Simulation summary

Task: estimate the r²SCAN with HSE06 band edges result for F on O's site in Sr2MgGe2O7 in P-421m (site 4e at 0.36 0.86 0.73).
Answer: 0–0 transition energy for hole capture starting from charge state -1 3.80 eV, Franck–Condon shift for hole capture at charge -1 2.02 eV, PL peak position for radiative hole capture by the -1 charge state 1.78 eV and emission bandwidth at 300 K for hole capture by a center of charge -1 0.82 eV

Task: estimate the r²SCAN with HSE06 band edges result for the hydrogen vacancy (V(H)) in triclinic In(SeO₃)(OH) in P1̄ (site 2i at 0.16 0.24 0.39).
Answer: no-phonon line energy for electron trapping by the defect in charge state 0 3.17 eV, relaxation energy E_rel (electron capture, initial charge 0) 1.33 eV, mean phonon energy of the q → q − 1 electron-capture transition with q = 0 50 meV, lower bound on the Huang–Rhys factor S for electron capture in charge state 0 26.7, classical electron capture barrier ΔEb (initial charge 0) 0.64 eV and vertical emission energy for radiative electron capture by the 0 state 1.84 eV

Q: What does r²SCAN with HSE06 band edges give for copper replacing gallium (Cu(Ga)) in alpha-GaN?
A: The no-phonon line energy for electron trapping by the defect in charge state 0 is 1.68 eV, the relaxation energy E_rel (electron capture, initial charge 0) is 0.37 eV, the mean phonon energy of the q → q − 1 electron-capture transition with q = 0 is 68 meV and the vertical emission energy for radiative electron capture by the 0 state is 1.32 eV.

Q: What does r²SCAN with HSE06 band edges give for manganese replacing germanium (Mn(Ge)) in chalcopyrite CdGeP₂ in I4̄2d?
A: The no-phonon line energy for electron trapping by the defect in charge state 0 is 1.02 eV, the relaxation energy E_rel (electron capture, initial charge 0) is 0.15 eV, the mean phonon energy of the q → q − 1 electron-capture transition with q = 0 is 28 meV and the vertical emission energy for radiative electron capture by the 0 state is 0.87 eV.

Q: What does r²SCAN with HSE06 band edges give for Al on Hf's site in BaHfSi3O9 in P-6c2 (remark: further charges may be stable)?
A: The no-phonon line energy for electron trapping by the defect in charge state 0 is 4.65 eV, the relaxation energy E_rel (electron capture, initial charge 0) is 1.36 eV, the mean phonon energy of the q → q − 1 electron-capture transition with q = 0 is 82 meV, the lower bound on the Huang–Rhys factor S for electron capture in charge state 0 is 16.5, the classical electron capture barrier ΔEb (initial charge 0) is 1.98 eV and the vertical emission energy for radiative electron capture by the 0 state is 3.29 eV.

Q: What does r²SCAN with HSE06 band edges give for silicon replacing nitrogen (Si(N)) in trigonal Ba₃P₆O₆N₈ in P3̄ (site 6g at 0.02 0.33 0.4)?
A: The 0–0 transition energy for hole capture starting from charge state -1 is 3.12 eV, the Franck–Condon shift for hole capture at charge -1 is 0.78 eV, the avg. phonon energy (h⁺ capture at q = -1) is 82 meV, the lower-bound Huang-Rhys factor for capture of a hole by the defect with charge -1 is 9.5 and the PL peak position for radiative hole capture by the -1 charge state is 2.34 eV.

Q: What does r²SCAN+rVV10 with HSE06 band edges give for an antimony-on-indium antisite defect (Sb(In)) in monoclinic InSb₂S₄Cl in C2/m (remark: further charges may be stable)?
A: The no-phonon line energy for electron trapping by the defect in charge state +2 is 1.60 eV, the relaxation energy E_rel (electron capture, initial charge +2) is 0.64 eV, the mean phonon energy of the q → q − 1 electron-capture transition with q = +2 is 30 meV, the lower bound on the Huang–Rhys factor S for electron capture in charge state +2 is 21.4, the classical electron capture barrier ΔEb (initial charge +2) is 0.36 eV and the vertical emission energy for radiative electron capture by the +2 state is 0.96 eV.

Task: estimate the r²SCAN with HSE06 band edges result for niobium replacing titanium (Nb(Ti)) in orthorhombic RbTiO(PO₄) in Pna2₁ (site 4a at 0.13 0.5 0.57).
Answer: 0–0 transition energy for hole capture starting from charge state 0 3.98 eV, Franck–Condon shift for hole capture at charge 0 0.60 eV, avg. phonon energy (h⁺ capture at q = 0) 91 meV, lower-bound Huang-Rhys factor for capture of a hole by the defect with charge 0 6.5, classical NMP hole-capture barrier (initial charge state 0) 4.78 eV and PL peak position for radiative hole capture by the 0 charge state 3.38 eV

Task: estimate the r²SCAN with HSE06 band edges result for the mercury vacancy (V(Hg)) in tetragonal Mg₂HgZnS₄ in I4̄2m.
Answer: no-phonon line energy for electron trapping by the defect in charge state -1 1.17 eV, relaxation energy E_rel (electron capture, initial charge -1) 0.54 eV, mean phonon energy of the q → q − 1 electron-capture transition with q = -1 31 meV, lower bound on the Huang–Rhys factor S for electron capture in charge state -1 17.2, classical electron capture barrier ΔEb (initial charge -1) 0.19 eV and vertical emission energy for radiative electron capture by the -1 state 0.63 eV

Task: estimate the r²SCAN with HSE06 band edges result for interstitial oxygen (Oᵢ) in monoclinic BaSn₂O₃ in C2/c (remark: further charges may be stable).
Answer: 0–0 transition energy for hole capture starting from charge state -2 0.98 eV, Franck–Condon shift for hole capture at charge -2 0.52 eV, avg. phonon energy (h⁺ capture at q = -2) 22 meV, lower-bound Huang-Rhys factor for capture of a hole by the defect with charge -2 23.7, classical NMP hole-capture barrier (initial charge state -2) 0.10 eV and PL peak position for radiative hole capture by the -2 charge state 0.46 eV

Q: What does r²SCAN+rVV10 with HSE06 band edges give for As on Te's site in In2TeSe4 in I4/m?
A: The 0–0 transition energy for hole capture starting from charge state -1 is 1.49 eV, the Franck–Condon shift for hole capture at charge -1 is 0.17 eV, the PL peak position for radiative hole capture by the -1 charge state is 1.32 eV and the emission bandwidth at 300 K for hole capture by a center of charge -1 is 0.22 eV.

Task: estimate the r²SCAN with HSE06 band edges result for lithium replacing zinc (Li(Zn)) in rhombohedral ZnAlAsS in R3m (remark: further charges may be stable).
Answer: no-phonon line energy for electron trapping by the defect in charge state 0 1.92 eV, relaxation energy E_rel (electron capture, initial charge 0) 0.62 eV, mean phonon energy of the q → q − 1 electron-capture transition with q = 0 34 meV, lower bound on the Huang–Rhys factor S for electron capture in charge state 0 18.4, classical electron capture barrier ΔEb (initial charge 0) 0.68 eV and vertical emission energy for radiative electron capture by the 0 state 1.30 eV

Q: What does r²SCAN with HSE06 band edges give for N on O's site in BaCa(CO3)2 in P21/m (site 4f at 0.35 0.54 0.11)?
A: The no-phonon line energy for electron trapping by the defect in charge state 0 is 4.02 eV, the relaxation energy E_rel (electron capture, initial charge 0) is 1.35 eV, the mean phonon energy of the q → q − 1 electron-capture transition with q = 0 is 90 meV, the lower bound on the Huang–Rhys factor S for electron capture in charge state 0 is 15.0, the classical electron capture barrier ΔEb (initial charge 0) is 1.31 eV and the vertical emission energy for radiative electron capture by the 0 state is 2.66 eV.

Task: estimate the r²SCAN with HSE06 band edges result for interstitial O in Ba4Ga2O7 in P21/c (remark: further charges may be stable).
Answer: no-phonon line energy for electron trapping by the defect in charge state 0 2.95 eV and classical electron capture barrier ΔEb (initial charge 0) 0.01 eV

Q: What does r²SCAN with HSE06 band edges give for interstitial silicon (Siᵢ) in orthorhombic Si₂ON₂ in Cmc2₁?
A: The 0–0 transition energy for hole capture starting from charge state 0 is 3.90 eV, the Franck–Condon shift for hole capture at charge 0 is 1.55 eV, the avg. phonon energy (h⁺ capture at q = 0) is 58 meV, the lower-bound Huang-Rhys factor for capture of a hole by the defect with charge 0 is 26.8, the classical NMP hole-capture barrier (initial charge state 0) is 0.88 eV and the PL peak position for radiative hole capture by the 0 charge state is 2.34 eV.

Task: estimate the hybrid DFT (HSE06) result for tungsten replacing lithium (W(Li)) in ferroelectric LiTaO₃.
Answer: 0–0 transition energy for hole capture starting from charge state +4 3.01 eV, Franck–Condon shift for hole capture at charge +4 1.24 eV, avg. phonon energy (h⁺ capture at q = +4) 76 meV, lower-bound Huang-Rhys factor for capture of a hole by the defect with charge +4 16.2, classical NMP hole-capture barrier (initial charge state +4) 0.63 eV and PL peak position for radiative hole capture by the +4 charge state 1.77 eV

Task: estimate the r²SCAN with HSE06 band edges result for a cesium-on-barium antisite defect (Cs(Ba)) in tetragonal CsBa₂Ta₃O₁₀ in P4/mmm (remark: further charges may be stable).
Answer: no-phonon line energy for electron trapping by the defect in charge state 0 2.67 eV, relaxation energy E_rel (electron capture, initial charge 0) 1.18 eV, mean phonon energy of the q → q − 1 electron-capture transition with q = 0 50 meV, lower bound on the Huang–Rhys factor S for electron capture in charge state 0 23.6, classical electron capture barrier ΔEb (initial charge 0) 0.47 eV and vertical emission energy for radiative electron capture by the 0 state 1.50 eV

Q: What does r²SCAN with HSE06 band edges give for magnesium replacing praseodymium (Mg(Pr)) in monoclinic LiPrO₂ in P2₁/c?
A: The no-phonon line energy for electron trapping by the defect in charge state 0 is 4.13 eV, the relaxation energy E_rel (electron capture, initial charge 0) is 1.33 eV, the mean phonon energy of the q → q − 1 electron-capture transition with q = 0 is 53 meV, the lower bound on the Huang–Rhys factor S for electron capture in charge state 0 is 25.0, the classical electron capture barrier ΔEb (initial charge 0) is 1.48 eV and the vertical emission energy for radiative electron capture by the 0 state is 2.80 eV.

Task: estimate the r²SCAN with HSE06 band edges result for Cl on O's site in Ta2O5 in Cm (site 2a at 0.59 0 0.37) (remark: further charges may be stable).
Answer: 0–0 transition energy for hole capture starting from charge state 0 4.03 eV, Franck–Condon shift for hole capture at charge 0 0.89 eV, avg. phonon energy (h⁺ capture at q = 0) 74 meV, lower-bound Huang-Rhys factor for capture of a hole by the defect with charge 0 12.0, classical NMP hole-capture barrier (initial charge state 0) 2.75 eV and PL peak position for radiative hole capture by the 0 charge state 3.13 eV

Q: What does r²SCAN+rVV10 with HSE06 band edges give for the oxygen vacancy (Vac(O)) in monoclinic VOF₃ in P2₁/c (remark: further charges may be stable)?
A: The 0–0 transition energy for hole capture starting from charge state 0 is 3.51 eV, the Franck–Condon shift for hole capture at charge 0 is 0.81 eV, the avg. phonon energy (h⁺ capture at q = 0) is 65 meV, the classical NMP hole-capture barrier (initial charge state 0) is 2.25 eV, the PL peak position for radiative hole capture by the 0 charge state is 2.70 eV and the emission bandwidth at 300 K for hole capture by a center of charge 0 is 0.59 eV.

Q: What does r²SCAN with HSE06 band edges give for an yttrium-on-zinc antisite defect (Y(Zn)) in monoclinic Y₂ZnO₄ in C2/m?
A: The 0–0 transition energy for hole capture starting from charge state -1 is 3.28 eV, the Franck–Condon shift for hole capture at charge -1 is 1.30 eV, the avg. phonon energy (h⁺ capture at q = -1) is 40 meV, the classical NMP hole-capture barrier (initial charge state -1) is 0.76 eV, the PL peak position for radiative hole capture by the -1 charge state is 1.98 eV and the emission bandwidth at 300 K for hole capture by a center of charge -1 is 0.67 eV.

Q: What does r²SCAN+rVV10 with HSE06 band edges give for a sulfur-on-antimony antisite defect (S(Sb)) in monoclinic Sb₂S₃ in C2/m (site 4i at 0.13 0 0.49)?
A: The 0–0 transition energy for hole capture starting from charge state 0 is 0.81 eV, the Franck–Condon shift for hole capture at charge 0 is 0.69 eV, the avg. phonon energy (h⁺ capture at q = 0) is 9 meV, the lower-bound Huang-Rhys factor for capture of a hole by the defect with charge 0 is 75.9 and the classical NMP hole-capture barrier (initial charge state 0) is 0.01 eV.

Task: estimate the r²SCAN with HSE06 band edges result for Te on Si's site in diamond cubic Si in Fd-3m (remark: further charges may be stable).
Answer: 0–0 transition energy for hole capture starting from charge state +1 0.65 eV, Franck–Condon shift for hole capture at charge +1 0.05 eV, PL peak position for radiative hole capture by the +1 charge state 0.60 eV and emission bandwidth at 300 K for hole capture by a center of charge +1 0.12 eV

Task: estimate the r²SCAN+rVV10 with HSE06 band edges result for interstitial sulfur (Sᵢ) in orthorhombic Bi₂Se₂S in Pnma.
Answer: 0–0 transition energy for hole capture starting from charge state +1 0.87 eV and classical NMP hole-capture barrier (initial charge state +1) 0.05 eV

Q: What does r²SCAN with HSE06 band edges give for the gallium vacancy (V(Ga)) in monoclinic Ca₃Ga₂P₄ in C2/c (remark: further charges may be stable)?
A: The no-phonon line energy for electron trapping by the defect in charge state -1 is 0.87 eV, the relaxation energy E_rel (electron capture, initial charge -1) is 0.76 eV, the mean phonon energy of the q → q − 1 electron-capture transition with q = -1 is 19 meV, the lower bound on the Huang–Rhys factor S for electron capture in charge state -1 is 40.8 and the classical electron capture barrier ΔEb (initial charge -1) is 0.00 eV.

Task: estimate the r²SCAN with HSE06 band edges result for the oxygen vacancy (V(O)) in triclinic Bi₇Nb₃O₁₈ in P1 (site 1a at 0.31 0.47 0.93) (remark: further charges may be stable).
Answer: 0–0 transition energy for hole capture starting from charge state 0 2.53 eV, Franck–Condon shift for hole capture at charge 0 0.69 eV, avg. phonon energy (h⁺ capture at q = 0) 44 meV, lower-bound Huang-Rhys factor for capture of a hole by the defect with charge 0 15.5, classical NMP hole-capture barrier (initial charge state 0) 1.23 eV and PL peak position for radiative hole capture by the 0 charge state 1.84 eV

Task: estimate the r²SCAN with HSE06 band edges result for the bismuth vacancy (V(Bi)) in gamma-Bi₂WO₆ (site 4a at 0.02 0.08 0).
Answer: 0–0 transition energy for hole capture starting from charge state 0 1.68 eV and classical NMP hole-capture barrier (initial charge state 0) 0.07 eV

Q: What does r²SCAN with HSE06 band edges give for the selenium vacancy (V(Se)) in monoclinic AgAlSeS in Cc?
A: The 0–0 transition energy for hole capture starting from charge state -1 is 2.20 eV, the Franck–Condon shift for hole capture at charge -1 is 0.33 eV, the avg. phonon energy (h⁺ capture at q = -1) is 28 meV, the lower-bound Huang-Rhys factor for capture of a hole by the defect with charge -1 is 11.8, the classical NMP hole-capture barrier (initial charge state -1) is 2.66 eV and the PL peak position for radiative hole capture by the -1 charge state is 1.87 eV.

Q: What does r²SCAN+rVV10 with HSE06 band edges give for the oxygen vacancy (V(O)) in orthorhombic Ba₅P₂O₂ in Ima2 (site 4a at 0 0 0.4)?
A: The no-phonon line energy for electron trapping by the defect in charge state +2 is 1.37 eV, the relaxation energy E_rel (electron capture, initial charge +2) is 0.38 eV, the mean phonon energy of the q → q − 1 electron-capture transition with q = +2 is 30 meV, the lower bound on the Huang–Rhys factor S for electron capture in charge state +2 is 13.0, the classical electron capture barrier ΔEb (initial charge +2) is 0.63 eV and the vertical emission energy for radiative electron capture by the +2 state is 0.98 eV.

Q: What does r²SCAN with HSE06 band edges give for Co on Si's site in 3C-SiC in F-43m?
A: The 0–0 transition energy for hole capture starting from charge state 0 is 1.42 eV, the Franck–Condon shift for hole capture at charge 0 is 0.29 eV, the avg. phonon energy (h⁺ capture at q = 0) is 79 meV, the lower-bound Huang-Rhys factor for capture of a hole by the defect with charge 0 is 3.6, the classical NMP hole-capture barrier (initial charge state 0) is 1.13 eV and the PL peak position for radiative hole capture by the 0 charge state is 1.13 eV.

Task: estimate the r²SCAN+rVV10 with HSE06 band edges result for an oxygen-on-chlorine antisite defect (O(Cl)) in orthorhombic ScOCl in Pmmn.
Answer: no-phonon line energy for electron trapping by the defect in charge state 0 4.38 eV, relaxation energy E_rel (electron capture, initial charge 0) 1.58 eV, mean phonon energy of the q → q − 1 electron-capture transition with q = 0 54 meV, lower bound on the Huang–Rhys factor S for electron capture in charge state 0 29.3, classical electron capture barrier ΔEb (initial charge 0) 1.24 eV and vertical emission energy for radiative electron capture by the 0 state 2.80 eV

Q: What does r²SCAN with HSE06 band edges give for the oxygen vacancy (V(O)) in corundum-type In₂O₃ (remark: further charges may be stable)?
A: The 0–0 transition energy for hole capture starting from charge state +1 is 2.46 eV, the Franck–Condon shift for hole capture at charge +1 is 0.81 eV, the avg. phonon energy (h⁺ capture at q = +1) is 37 meV, the lower-bound Huang-Rhys factor for capture of a hole by the defect with charge +1 is 21.9, the classical NMP hole-capture barrier (initial charge state +1) is 0.84 eV and the PL peak position for radiative hole capture by the +1 charge state is 1.65 eV.